DFT results

r²SCAN predicts that monoclinic intermetallic Ba2PdAu2 in No. 12 has a density of electronic states at εF of 0.47 per eV per atom.